Computed values

| Compound | Symmetry | Case | Theory | Root-mean-square displacement of Ge along one axis at 298 K by PBEsol [Å] |
|---|---|---|---|---|
| scandium monogermanide | Cmcm | element: Ge | PBEsol, harmonic | 0.076 |